DFT results

formula, space group, theory, result
CoLa2MgY, "P4/mmm, no. 123", DFT-r2SCAN, density of states at the Fermi level 1.40 per eV per atom
Al4C5Hf2, "R-3m, no. 166", DFT-HSE06, computed bandgap energy 0.00 eV